{"formula": "monoclinic As2SbTe3Y6", "sg": "C2/m", "xc": "r2SCAN+rVV10", "shear modulus [GPa]": 44.1, "Young's modulus [GPa]": 110, "Poisson ratio": 0.24, "density [g/cm³]": 5.96, "hydrostatic bulk modulus [GPa]": 70.6, "universal anisotropy index": 1.0}